DFT results

Compound; Space group; Functional; Result
CrCoCl₆; R3; rev-vdW-DF2; conventional cell volume (hexagonal axes, 24 atoms) 498.7 Å³
Ga₃BAs₄; R3m; GGA-PBEsol; "conventional cell volume (hexagonal axes) 499.0 Å³; number of formula units Z 3"
Sb₃As₅O₁₄; P1̄; GGA-PBEsol; conventional cell volume (22 atoms) 300.7 Å³
Ba3Mg2Ir4; Amm2; GGA-PBEsol; "conventional cell volume 446.4 Å³; number of atoms in the cell 18; volume per atom 24.80 Å³"
ordered Hf₀.₅Ti₂.₅Fe₂Ni; I4/mmm; PET-OMat-S (machine-learned potential); "conventional cell volume 326.0 Å³; number of atoms in the cell 24; volume per atom 13.58 Å³"
TiCu₂Al₅; I4/mmm; HSE06; conventional cell volume (16 atoms) 230.4 Å³
Mn3CoAs4; P-3m1; r²SCAN; "conventional cell volume 132.1 Å³; number of formula units Z 1"
SrAlF₆; Fm3̄m; OFR2; "conventional cell volume 589.6 Å³; number of atoms in the cell 32"
W5TaAl2; P-4m2; r²SCAN; conventional cell volume (Z = 1) 125.1 Å³
VO₂; Fd3̄m; CHGNet 0.3.0 (machine-learned potential); conventional cell volume (Z = 16) 589.8 Å³
ThRh₂Si₂; I4/mmm; PET-OMat-S (machine-learned potential); "conventional cell volume (Z = 2) 172.4 Å³; volume per atom 17.24 Å³"
GaNbO₄; C2/m; r²SCAN+rVV10; conventional cell volume (24 atoms) 296.8 Å³
Sc₃Al₂B₃N₈; Pmm2; PBE+D3(BJ); "conventional cell volume (16 atoms) 193.6 Å³; volume per atom 12.10 Å³"
CaYPt₄Zn₂; P6̄m2; N12; "conventional cell volume (8 atoms) 147.7 Å³; volume per atom 18.46 Å³"
EuCdGeS₄; Ama2; revPBE; conventional cell volume (28 atoms) 717.9 Å³
B1 RbF; -; optB86b-vdW; "conventional cell volume 177.9 Å³; number of formula units Z 4"
GaScN₂; P4/mmm; rev-vdW-DF2; "conventional cell volume 42.92 Å³; number of formula units Z 1"
Rb2LiVBr6; C2/m; r²SCAN+rVV10; "conventional cell volume 582.4 Å³; number of atoms in the cell 20"
TiTaRu2; P4/mmm; r²SCAN; conventional cell volume (4 atoms) 60.32 Å³
CaMnO₂; R3̄m; r²SCAN; "conventional cell volume (hexagonal axes) 146.0 Å³; number of atoms in the cell 12"
SrBa₂Te₃; P3̄m1; optB88-vdW; "conventional cell volume 248.7 Å³; number of atoms in the cell 6; volume per atom 41.44 Å³"
zinc-blende GaP; F4̄3m; MS2; "conventional cell volume 165.7 Å³; number of formula units Z 4"
MgGa₂Te₄; P4̄2m; r²SCAN; "conventional cell volume (7 atoms) 227.6 Å³; volume per atom 32.51 Å³"
Ca₈Mg₅Fe₂Si₁₆O₄₈; C2; r²SCAN+U; "conventional cell volume 1760 Å³; number of formula units Z 2"
Al₂O₂Se; Cmc2₁; r²SCAN+rVV10; conventional cell volume (20 atoms) 306.8 Å³
Li2RhScO4; P-3m1; SevenNet-0+D3(BJ) (machine-learned potential); "conventional cell volume (Z = 1) 98.43 Å³; volume per atom 12.30 Å³"
W₂IrPtNi₂; P4mm; PET-OMat-S (machine-learned potential); "conventional cell volume 83.95 Å³; number of atoms in the cell 6"
VMoCo₃Ni; C2; PET-OMat-S (machine-learned potential); "conventional cell volume 141.1 Å³; number of formula units Z 2"
Ca₂In₂O₅; C2/c; r²SCAN; conventional cell volume (Z = 4) 492.8 Å³
MgSc₄AgZn₂; R3̄m; r²SCAN; "conventional cell volume (hexagonal axes) 476.9 Å³; number of formula units Z 3; volume per atom 19.87 Å³"
Hf2ZnB2; Cmmm; r²SCAN; "conventional cell volume 130.0 Å³; number of atoms in the cell 10; volume per atom 13.00 Å³"
Ta3W2Ru; P4/mmm; r²SCAN; "conventional cell volume 98.81 Å³; number of formula units Z 1; volume per atom 16.47 Å³"